{"formula": "BaSn2O3", "sg": "C2/c", "case": "holes", "xc": "r²SCAN + spin-orbit coupling", "S at carrier concentration 1e+18 cm⁻³ and T = 600 K [μV/K]": 628, "S at carrier concentration 1e+19 cm⁻³ and T = 600 K [μV/K]": 429, "S at carrier concentration 1e+20 cm⁻³ and T = 600 K [μV/K]": 234, "S at carrier concentration 1e+21 cm⁻³ and T = 600 K [μV/K]": 70}
{"formula": "Ge1 Pd1 Ti1", "sg": "P-62m", "xc": "AM05", "ΔEf [eV per atom]": -0.75}
{"formula": "Cd2 Mg1 O8 P2", "sg": "P-1", "xc": "r²SCAN", "principal component of the electric field gradient at the phosphorus site [×10²¹ V/m²]": -1.30, "EFG asymmetry parameter η at the P site": 0.39}
{"formula": "Ge2 P2 Zn1", "sg": "P1", "xc": "r²SCAN+rVV10", "density [g cm⁻³]": 4.46, "formation energy ΔEcp relative to the most competing phases [meV per atom]": 35, "crystal binding energy relative to isolated atoms [eV per atom]": 3.57}
{"formula": "Ag1 Ca1 F6 Ir1", "sg": "P-31c", "xc": "r²SCAN", "shortest Ir–F bond length [Å]": 2.02, "shortest Ca–F bond length [Å]": 2.27, "shortest Ag–F bond length [Å]": 2.44}
{"formula": "Nb4 Ru5 Zr1", "sg": "P4/mmm", "xc": "r²SCAN", "bare conduction-electron plasma energy Ep [eV]": 4.91, "lowest of the three principal unscreened plasma energies [eV]": 4.06, "ħω of the lowest plasmon [eV]": 11.10, "αs (opaque sample) [%]": 39, "luminous transmittance T_lum for a 10 nm thin film [%]": 15, "spectral width of the hyperbolic regime [eV]": 0.00}
{"formula": "Ni4 P4 Ti3", "sg": "Pm", "xc": "r²SCAN", "absorptive part of the interband relative permittivity at 0.5 eV": 33, "absorptive part of the interband relative permittivity at 0.75 eV": 44, "absorptive part of the interband relative permittivity at 1 eV": 36, "absorptive part of the interband relative permittivity at 1.25 eV": 29, "absorptive part of the interband relative permittivity at 1.5 eV": 28, "absorptive part of the interband relative permittivity at 2 eV": 22}
{"formula": "Ce2 Cl9 Na4", "sg": "P-3c1", "xc": "r²SCAN+U", "average Bader volume of Na [Å^3]": 9.5, "average Bader volume of Ce [Å^3]": 22.3, "average Bader volume of Cl [Å^3]": 36.3}
{"formula": "Fe1 Ir1 K1 P2", "sg": "I-4m2", "xc": "r²SCAN", "3p-projected electron count per P site in the occupied bands": 3.8, "normalized first moment of the occupied P 3p projected density of states about EF [eV]": -4.25}
{"formula": "Ag1 La2 P4 Pd3", "sg": "P-4m2", "xc": "r²SCAN", "bulk elastic modulus [GPa]": 120}
{"formula": "Pd2 Sc1 Y1", "sg": "Fm-3m", "xc": "HSE06", "remark": "without LO-TO splitting", "ω_max(Γ) [cm⁻¹]": 208}
{"formula": "Y2RuIrGa4", "sg": "Amm2", "xc": "r²SCAN", "4d-projected electron count per Y site in the occupied bands": 2.0, "normalized first moment of the occupied Y 4d projected density of states about EF [eV]": -2.67, "4d-projected electron count per Ru site in the occupied bands": 7.5, "normalized first moment of the occupied Ru 4d projected density of states about EF [eV]": -1.94, "5d-projected electron count per Ir site in the occupied bands": 8.1, "normalized first moment of the occupied Ir 5d projected density of states about EF [eV]": -2.73}
{"formula": "Cd1 Mg1 Se2", "sg": "P-4m2", "case": "Mg-site vacancy, in the growth that favours it most", "xc": "r²SCAN+rVV10 with HSE06 band edges", "formation energy (EF = Eg/2) [eV]": 1.79}
{"formula": "In1 Ir2 Y3", "sg": "P4/mmm", "xc": "r²SCAN", "plasma frequency [eV]": 4.42, "rms electron group velocity at EF [×10⁵ m/s]": 6.31, "product of electrical resistivity ρ and carrier mean free path λ [×10⁻¹⁶ Ω m²]": 17.2, "minimum plasma frequency [eV]": 4.34, "largest principal plasma frequency [eV]": 4.56, "ρλ product along the best axis [×10⁻¹⁶ Ω m²]": 16.8}
{"formula": "Dy1 Ni1 Si2", "sg": "Cmcm", "xc": "HSE06", "remark": "not the ground state", "computed VBM–CBM gap [eV]": 0.00}
{"formula": "Ga2 Mn1 Se3 Te1", "sg": "P1", "xc": "r²SCAN+rVV10", "bulk elastic modulus [GPa]": 39}
{"formula": "Br2 S2 Sc1 Y1", "sg": "Pmm2", "xc": "r²SCAN + spin-orbit coupling", "spin-orbit split-off energy [eV]": 0.19, "VB spin splitting [meV]": 0.00, "SOC-induced conduction-band spin splitting [meV]": 7}
{"formula": "As4 Ba2 Pd3 Sc1", "sg": "P-4m2", "xc": "r²SCAN", "absorptive part of the interband relative permittivity at 0.5 eV": 55, "absorptive part of the interband relative permittivity at 0.75 eV": 20, "absorptive part of the interband relative permittivity at 1 eV": 11, "absorptive part of the interband relative permittivity at 1.25 eV": 8.6, "absorptive part of the interband relative permittivity at 1.5 eV": 7.2, "absorptive part of the interband relative permittivity at 2 eV": 8.5}
{"formula": "Cu3Sn", "sg": "P63/mmc", "xc": "r²SCAN", "small-sphere absorption in water over the 400–700 nm range [μm²/μm³]": 15, "small-sphere absorption in water over the 700–1350 nm range [μm²/μm³]": 6.1}
{"formula": "Be1 Cd2 O3", "sg": "Cmc2_1", "case": "In incorporated on the Cd sublattice", "xc": "DD-RSH-CAM", "remark": "further charges may be stable", "donor level (0/+) above Ev [eV]": 3.07, "donor ionization energy (0/+) [eV]": 0.03}
{"formula": "As1 Pd1 Sc1", "sg": "F-43m", "xc": "r²SCAN", "remark": "doubtful", "electron band mass [m₀]": 1.10}
{"formula": "Au1 P10(100) slab", "sg": "P-1", "case": "outermost layer 2 P, subsurface 2 P and AuP, from the bulk band edges", "xc": "HSE06", "E_vac − E_CBM [eV]": 3.66}
{"formula": "Ca1 Sb1(11-20) slab", "sg": "R3m", "case": "9.7 Å film", "xc": "HISS", "surface IP [eV]": 4.17}
{"formula": "O6 Ta2 Ti1(001) slab", "sg": "P4_2/mnm", "case": "17.8 Å film", "xc": "HSE06", "computed VBM–CBM gap [eV]": 0.00}
{"formula": "Mg3 Sn1 Y4", "sg": "Im-3m", "xc": "r²SCAN", "density [g cm⁻³]": 4.23, "formation energy ΔEcp relative to the most competing phases [meV per atom]": 42, "crystal binding energy relative to isolated atoms [eV per atom]": 3.43, "DOS at EF [per eV per atom]": 0.71}
{"formula": "melt-quenched amorphous HfAlON (21.6 at.% Hf, 19.9 at.% Al, 29.2 at.% O and 29.2 at.% N)", "xc": "r²SCAN+rVV10", "remark": "a learned potential made the glass", "Cahill-Watson-Pohl minimum thermal conductivity at T = 300 K [W/m·K]": 1.1, "high-temperature amorphous limit of thermal conductivity (Cahill–Pohl) [W/m·K]": 1.2, "compressional wave velocity [km s⁻¹]": 5.54, "shear wave speed [km s⁻¹]": 2.95}
{"formula": "melt-quenched amorphous Ge–Sb–Te (39 at.% Ge, 27 at.% Sb and 34 at.% Te)", "xc": "r²SCAN+rVV10", "remark": "a learned potential made the glass", "density [g cm⁻³]": 5.748, "Young's modulus [GPa]": 35.035, "mean coordination": 3.170, "bond length (mean) [Å]": 2.716, "formation energy [eV per atom]": 0.095}
{"formula": "15R-zinc monosulfide", "case": "Fe incorporated on the Zn sublattice, site 3a at 0 0 0.27", "measured": "ZnS (phase not stated): defect level above the valence band = 1.75 eV (for Fe, single donor (0/+))", "xc": "r²SCAN with HSE06 band edges", "donor level (0/+) above Ev [eV]": 1.07, "donor ionization energy (0/+) [eV]": 2.36, "acceptor ionization energy (-/0) [eV]": 2.89, "acceptor level (-/0) below Ec [eV]": 0.53}
{"formula": "Hf2 Ir1 Mn1", "sg": "P4/mmm", "xc": "r²SCAN", "L* value": 78, "CIELAB red-green coordinate a*": 0.00, "colour coordinate b*": 0.00, "chroma (C*ab)": 1}
{"formula": "Co1 Ir6 Ti1", "sg": "P4/mmm", "xc": "r²SCAN", "bulk elastic modulus [GPa]": 319}
{"formula": "MnFe7", "sg": "I4/mmm", "xc": "r²SCAN", "absorptive part of the interband relative permittivity at 3 eV": 15, "absorptive part of the interband relative permittivity at 5 eV": 6.3}
{"formula": "Hf1 Mn1 Pd1 Rh1", "sg": "F-43m", "xc": "PET-OMat-S (machine-learned potential)", "lowest zone-center optical phonon frequency (negative if imaginary) [cm⁻¹]": 113.2}